Q: What does r²SCAN give for TiCu3 [P4/mmm] (remark: doubtful)?
A: The net spin moment is 0.39 μ_B/atom.

Q: What does r²SCAN+rVV10 give for La2BiS [R-3m]?
A: The unscreened Drude plasma energy is 3.22 eV, the lowest unscreened intraband plasma energy over electric-field directions is 3.14 eV, the lowest-energy plasmon is 10.84 eV, the solar energy absorption of an opaque layer is 64 %, the fraction of daylight transmitted by a 10-nm-thick film is 46 % and the bandwidth of hyperbolic dispersion is 0.00 eV.

Q: What does r²SCAN+rVV10 give for the (110) surface of Cu2CdSnTeSe3 [Cm] (ending in half a plane of Te over Cu and, on the other side, ending in half a plane of Te over Cd)?
A: The average surface energy is 0.63 J/m^2 and the mean tensile surface stress averaged over in-plane directions is 0.6 N/m.

Task: estimate the r²SCAN+rVV10 result for Y6FeSb2 [P-62m].
Answer: ⟨q_Bader⟩(Y) 1.23 e, ⟨q_Bader⟩(Fe) -2.99 e and ⟨q_Bader⟩(Sb) -2.19 e

Q: What does r²SCAN give for CuNiTe4 [C2/m]?
A: The σ_abs/V for a small spherical nanoparticle in water at λ = 400–700 nm is 20 μm²/μm³ and the σ_abs/V for a small spherical nanoparticle in water at λ = 700–1350 nm is 3.4 μm²/μm³.

Task: estimate the r²SCAN+U result for MgMnGe2O6 [C2/c].
Answer: √⟨u²⟩ per Cartesian component for Mg at 298 K 0.080 Å, √⟨u²⟩ per Cartesian component for Mn at 298 K 0.077 Å, √⟨u²⟩ per Cartesian component for Ge at 298 K 0.064 Å and √⟨u²⟩ per Cartesian component for O at 298 K 0.080 Å

Task: estimate the r²SCAN result for Mg2WRh3 [P4/mmm].
Answer: Vzz at the Mg nucleus 0.01 ×10²¹ V/m², Vzz at the W nucleus 3.96 ×10²¹ V/m² and EFG asymmetry parameter η at the W site 0.00

Task: estimate the rev-vdW-DF2 result for Ge2SnTe4 [C2/m].
Answer: density of states N(E) averaged over approximately EF ± 0.4 eV 0.430 states/eV per atom

Q: What does HSE06 give for the Ca_Zr–H_i complex in monoclinic zirconium dioxide [P2_1/c] (remark: the host may rearrange around Ca_Zr–H_i(+1); the host may rearrange around Ca_Zr(0))?
A: The binding energy of the complex (energy released on pairing) for Ca_Zr[0] + H_i[+1] → (Ca_Zr-H_i)[+1] is 0.44 eV.

Task: estimate the r²SCAN result for HfPd2Pt5 [Fmmm].
Answer: stiffness coefficient c44 100 GPa, stiffness coefficient c55 56.9 GPa and stiffness coefficient c66 103 GPa

Task: estimate the r²SCAN result for Cu2NiMn3O8 [R-3m].
Answer: formation energy relative to the convex hull 0.0 meV atom⁻¹, cohesive energy 4.82 eV per atom and density 5.69 g/cc

Q: What does r²SCAN give for In3GaN2Sb2 [Cm]?
A: The heat of formation is 0.05 eV per atom.

Q: What does r²SCAN give for ScPt2Al2 [P2_1/m]?
A: The minimum platinum–aluminum bond distance d_min is 2.48 Å and the minimum scandium–platinum bond distance d_min is 2.78 Å.

Task: estimate the r²SCAN result for Y3GaSi3 [Cmcm].
Answer: G 55 GPa and elastic modulus 135 GPa

Task: estimate the r²SCAN+rVV10 result for the (0 0 1) surface plane of ZnInGaTeSe3 [P1] (top layer half a layer of Te, then Ga, from the bulk band edges).
Answer: surface ionization energy 5.88 eV

Task: estimate the r²SCAN result for TiCr5Ga2 [P-4m2].
Answer: √⟨u²⟩ per Cartesian component for Ti at 298 K 0.072 Å, √⟨u²⟩ per Cartesian component for Cr at 298 K 0.074 Å and √⟨u²⟩ per Cartesian component for Ga at 298 K 0.072 Å

Q: What does r²SCAN give for Zr5Ru [C2/m]?
A: The G is 48.9 GPa, the elastic modulus is 127 GPa, the Poisson ratio is 0.29, the density is 7.27 g/cc, the bulk modulus (K) is 102 GPa and the universal anisotropy is 0.33.

Task: estimate the HSE06 result for AlNbO4 (aluminium niobate) [Pbcn].
Answer: calculated minimum vertical gap between the valence and conduction bands 4.34 eV and calculated band-gap energy (incl. SOC) 4.25 eV

Q: What does r²SCAN+rVV10 give for C8H10BrN3O2 [Cc]?
A: The B/G is 2.66, the vl is 3.97 km/s, the transverse sound velocity is 1.99 km/s, the mean sound velocity vm is 2.23 km/s, the Debye temperature (ΘD) is 313 K and the minimal lattice thermal conductivity (k_min) is 0.98 W/(m·K).

Task: estimate the PET-OMat-S (machine-learned potential) result for LaRh2NiGa4 [R-3m].
Answer: elastic modulus C44 47.19 GPa, Poisson's ratio (Hill) 0.324, longitudinal acoustic velocity (polycrystalline average) 4.457 km/s, vt (polycrystal) 2.273 km/s and Debye temperature from elastic wave velocities 293.3 K

Q: What does r²SCAN give for Ti2TaNbCu2Al10 [I4/mmm]?
A: The K0 is 121 GPa.

Task: estimate the DD-RSH-CAM result for N_O in CaMgSi2O6 (calcium magnesium metasilicate) [C2/c] (site 8f at 0.15 0.49 0.43).
Answer: ε(+1/0) − Ev 3.23 eV, Ec − ε(+1/0) 5.82 eV, ε(0/-1) − Ev 4.85 eV and Ec − ε(0/-1) 4.19 eV

Task: estimate the r²SCAN result for EuMgAg5 [I-4m2].
Answer: ⟨q_Bader⟩(Eu) 1.35 e, ⟨q_Bader⟩(Mg) 1.53 e and ⟨q_Bader⟩(Ag) -0.58 e

Task: estimate the HSE06 result for Ta_i in Ta2Pd3Se8 [Pbam].
Answer: ε(+4/+3) − Ev 0.01 eV and Ec − ε(+4/+3) 1.22 eV